Ni2CuSn (space group Fm-3m), temperature: 300 by PET-MAD, anharmonic (SCPH), on a structure that the potential relaxed and DFT didn't => lowest static frequency in the superlattice at 300 K by SCPH in a learned potential 25 cm⁻¹, static frequency of the softest mode that doubles the cell at 300 K by SCPH in a learned potential 43 cm⁻¹, anharmonicity σ, with zero-point motion, at 300 K by SCPH in a learned potential 0.27, vibrational free energy at 300 K by SCPH in a learned potential -29.7 meV per atom, temperature from which it is stable by SCPH in a learned potential 0.0 K, anharmonicity σ, without zero-point motion, at 300 K by SCPH in a learned potential 0.27
RbZn<sub>2</sub>Sb<sub>2</sub> (space group I4/mmm), temperature: 300 by PET-MAD, anharmonic (SCPH), on a structure that the potential relaxed and DFT didn't => lowest static frequency in the superlattice at 300 K by SCPH in a learned potential 16 cm⁻¹, static frequency of the softest mode that doubles the cell at 300 K by SCPH in a learned potential 25 cm⁻¹, anharmonicity σ, with zero-point motion, at 300 K by SCPH in a learned potential 0.33, vibrational free energy at 300 K by SCPH in a learned potential -66.4 meV per atom, temperature from which it is stable by SCPH in a learned potential 0.0 K, anharmonicity σ, without zero-point motion, at 300 K by SCPH in a learned potential 0.33